First-principles data

1. Cu6AuGa [P-6m2]: r2SCAN shear modulus 48.7 GPa, Young's modulus 132 GPa, Poisson ratio 0.36, density 10.6 g/cm³, hydrostatic bulk modulus 155 GPa, universal anisotropy index 0.26
2. Ni3Cu4Zn [C2/m]: r2SCAN electrons per atom (filled shells, Ni 3d) 9.0, band centre from the Fermi level (filled shells, Ni 3d) -1.69 eV, electrons per atom (filled shells, Cu 3d) 9.8, band centre from the Fermi level (filled shells, Cu 3d) -3.07 eV, electrons per atom (filled shells, Zn 3d) 10, band centre from the Fermi level (filled shells, Zn 3d) -7.67 eV
3. C10H8CdCl2N2 [Pban]: r2SCAN+rVV10 elastic constant (C44) 1.0 GPa, elastic constant (C55) 1.9 GPa, elastic constant (C66) 0.7 GPa
4. Ca3GaAlSi2 [Imm2]: r2SCAN states at the Fermi level per eV per atom of its element (Ca 3d) 0.27, states at the Fermi level per eV per atom of its element (Ga 4s) 0.035, states at the Fermi level per eV per atom of its element (Ga 4p) 0.21, states at the Fermi level per eV per atom of its element (Al 3p) 0.20, states at the Fermi level per eV per atom of its element (Si 3p) 0.14
5. Ta6Nb3Te2S3 [P21/m]: r2SCAN calculated band gap with spin-orbit coupling 0.00 eV
6. indium fluoride(01-15) slab [R-3c]: r2SCAN (remark: may be polar) surface energy 0.98 J/m²
7. Zr2Fe3Si [P63/mmc]: r2SCAN field gradient Vzz (Si) -1.08 ×10²¹ V/m², field gradient's asymmetry (Si) 0.00
8. polonium dioxide [Fm-3m], biaxially strained by +2% in the (001) plane: SOGGA calculated smallest direct gap 2.329 eV
9. Si2Se [Cmcm]: r2SCAN+rVV10 free path beyond which half of the heat is carried at 300 K by the Boltzmann equation in r2SCAN 52.2 nm, share of the heat-carrying phonons' scattering that is by four-phonon collisions at 300 K by the Boltzmann equation in r2SCAN 12.0 %
10. MgZn3Te4(11-20) slab [P3m1], 8.7 Å thick film: r2SCAN+rVV10 (remark: doubtful: it includes the strain energy of another functional's geometry) surface energy 0.38 J/m²
11. silicon monoselenide [Cmc21]: r2SCAN+D4 shear modulus 20 GPa, Young's modulus 48 GPa
12. ZrPtIn2 [Cmcm]: r2SCAN nearest neighbours (Pt–In) 2.70 Å, nearest neighbours (Zr–Pt) 2.99 Å
13. BaGaSbO5 [C2/c]: r2SCAN distance to the next valence band 0.10 eV
14. Ti3Sn7O20 [Cmmm], F on the O site, Wyckoff position 8o (0.2, 0, 0.3): r2SCAN with HSE06 band edges (remark: further charges may be stable) transition level above valence band (+1/0) 3.19 eV, transition level below conduction band (+1/0) 0.51 eV
15. SrBiGe(OH)Se3 [C2/m]: r2SCAN+rVV10 exfoliation energy 22.7 meV/Å²
16. CuAlS2(110) on GaP(110): r2SCAN+rVV10 (remark: not checked against measurements) valence offset (film less substrate) -0.08 eV, conduction offset (film less substrate) 0.39 eV
17. chalcopyrite MgSiSb2: PET-OMAD-S (machine-learned potential) volume 29.8 Å³ per atom
18. RuIr4Co3(110) slab [P4/mmm], 3.7 Å thick film: N12 density of states within about 0.2 eV of the Fermi level 1.991 states/eV per atom, spin polarisation near the Fermi level -14.59 %, largest spin moment on one atom 1.515 μB
19. BaZn2Sn2 [P4/nmm]: PBEsol+SOC resistivity at 300 K 22.0 μΩ cm
20. ScNiIr2B [P4/mmm]: r2SCAN calculated band gap with spin-orbit coupling 0.00 eV
21. V5Mn4Rh [P4/mmm]: r2SCAN mean Bader charge (V) 0.69 e, mean Bader charge (Mn) -0.56 e, mean Bader charge (Rh) -1.22 e
22. Li3Ga(BO3)2 [P-1], 600 K: r2SCAN lattice thermal conductivity within one 100 nm grain (a) 3.1 W/(m K), lattice thermal conductivity within one 100 nm grain (b) 1.7 W/(m K), lattice thermal conductivity within one 100 nm grain (c) 1.9 W/(m K)
23. Sr4Mo4O11 [P4/mmm]: r2SCAN+DMFT at 600 K magnetic ions' share of the states at the poorer edge of the gap by DMFT, taken as 0 if there is no gap or a wide band sets it 0.00 %
24. GaAlP2(11-20) slab [R-3m], 3.8 Å thick film: LDA (remark: doubtful: it includes the strain energy of another functional's geometry) surface energy 0.93 J/m²